Computed values

Within full matrix elements in PBEsol, on HSE06's bands, CuNa₂P in Cmcm is found to have an electron mobility from full matrix elements of 160 cm²/(V s).